Formula  Symmetry  Method  Elongation of the Wulff polyhedron  Equilibrium crystal shape (ECS) flatness  Percentage of total facet area from the dominant form in the equilibrium morphology [%]  Area-averaged γ of the equilibrium crystal shape (ECS) [J m-2]  ΔEf (5 nm particle) [eV atom⁻¹]  Equilibrium morphology sphericity
EuMo6S8  R-3  r2SCAN meta-GGA  1.17  1.01  14  0.59  -0.967  0.93